Q: What does r2SCAN+rVV10 give for a-Te63Si29Ga8 (remark: a learned potential made the glass)?
A: The mass per unit volume is 4.47 g cm⁻³.

Q: What does a learned potential give for amorphous Sb15Ge9Se76?
A: The mass per unit volume is 4.523 g cm⁻³ and the number density n is 32.112 atoms/nm³.

Q: What does r2SCAN give for ZrScSrN3 (Pmmn, No. 59)?
A: The theoretical density is 5.01 g cm⁻³, the ΔE vs. competing phases is 129 meV/atom and the cohesive energy Ec is 5.95 eV per atom.

Task: estimate the r2SCAN result for TaCu3Ca2O6 (C2/m, No. 12).
Answer: theoretical density 5.34 g cm⁻³, ΔE vs. competing phases 36 meV/atom and cohesive energy Ec 5.63 eV per atom

Q: What does r2SCAN+rVV10 give for a-Se28Te28Sb24S20?
A: The density (d) is 5.019 g cm⁻³, the average bond length d_avg is 2.622 Å and the formation energy per atom (E_form) is -0.063 eV per atom.

Q: What does r2SCAN+U give for V3SnO8 (P1, No. 1)?
A: The theoretical density is 5.36 g cm⁻³.

Task: estimate the r2SCAN result for amorphous Ni68Si27Ta5 alloy (remark: a learned potential made the glass).
Answer: density (d) 8.365 g cm⁻³, average CN 12.003, average bond length d_avg 2.498 Å and formation energy per atom (E_form) -0.376 eV per atom

Q: What does r2SCAN give for TiBN2 (Pca21, No. 29)?
A: The theoretical density is 4.62 g cm⁻³, the ΔE vs. competing phases is 111 meV/atom, the cohesive energy Ec is 6.66 eV per atom and the total density of states (TDOS) at EF is 0.22 per eV per atom.

Q: What does r2SCAN+rVV10 give for AcLaO2Te (Cmcm, No. 63)?
A: The theoretical density is 7.50 g cm⁻³, the ΔE vs. competing phases is 2 meV/atom and the cohesive energy Ec is 6.58 eV per atom.

Q: What does r2SCAN+rVV10 give for a-Se60Si25Te15 (remark: a learned potential made the glass)?
A: The density (d) is 3.831 g cm⁻³, the Young's modulus of elasticity is 12.479 GPa, the average CN is 2.507, the average bond length d_avg is 2.356 Å and the formation energy per atom (E_form) is -0.279 eV per atom.

Q: What does r2SCAN give for FeMnNaO5 (Cmc21, No. 36)?
A: The theoretical density is 4.23 g cm⁻³, the ΔE vs. competing phases is 58 meV/atom and the cohesive energy Ec is 4.54 eV per atom.

Q: What does r2SCAN+rVV10 give for amorphous Zn55Si30Ga15 oxide (remark: a learned potential made the glass)?
A: The density (d) is 4.309 g cm⁻³, the Young's modulus of elasticity is 82.8 GPa, the cation coordination number (mean) is 4.12, the average bond length d_avg is 1.863 Å and the formation energy per atom (E_form) is -2.16 eV per atom.

Q: What does r2SCAN+rVV10 give for a-S49Se27Ge13Te11 (remark: a learned potential made the glass)?
A: The mass per unit volume is 3.40 g cm⁻³.

Q: What does r2SCAN give for ordered In0.5Ga1.5O3 (P-1, No. 2)?
A: The theoretical density is 6.13 g cm⁻³, the ΔE vs. competing phases is 12 meV/atom and the cohesive energy Ec is 4.81 eV per atom.

Q: What does r2SCAN+U give for Cu2SrO3 (Cmmm, No. 65)?
A: The theoretical density is 5.50 g cm⁻³ and the ΔE vs. competing phases is 10 meV/atom.

Q: What does r2SCAN+rVV10 give for a-Al0.64La0.29Si0.07O1.15N0.25 (remark: a learned potential made the glass)?
A: The density (d) is 4.328 g cm⁻³, the Young's modulus of elasticity is 126.000 GPa, the cation coordination number (mean) is 5.008, the average bond length d_avg is 2.098 Å and the formation energy per atom (E_form) is -2.999 eV per atom.